{"formula": "Ir2Ni", "sg": "No. 164", "xc": "DFT-PBEsol", "density of states within about 0.2 eV of the Fermi level [states/eV per atom]": 1.307, "mean Fermi velocity [10⁵ m/s]": 3.904}
{"formula": "TaW4Ge2Si8", "sg": "No. 139", "xc": "DFT-r2SCAN", "elastic constant (C11) [GPa]": 387, "elastic constant (C12) [GPa]": 140, "elastic constant (C13) [GPa]": 97.4, "elastic constant (C33) [GPa]": 515, "elastic constant (C44) [GPa]": 208, "elastic constant (C66) [GPa]": 206}
{"formula": "Zr4Si2CN", "sg": "No. 164", "case": "(0001) biaxial strain, ε_∥ = -2.25%, ε_⊥ = 0", "xc": "DFT-r2SCAN", "density of states within about 0.2 eV of the Fermi level [states/eV per atom]": 0.328, "energy relative to the unstrained cell [meV/atom]": 18.67, "mean in-plane stress, positive in tension [GPa]": -8.868}
{"formula": "ZrW2O8", "sg": "No. 31", "xc": "DFT-r2SCAN", "strongest Raman line [cm-1]": 792, "strongest Raman line percent of area": 15, "strongest Raman line efficiency [×10⁻⁹ per cm per sr]": 130, "total Raman efficiency [×10⁻⁹ per cm per sr]": 850, "mean electronic permittivity": 3.31}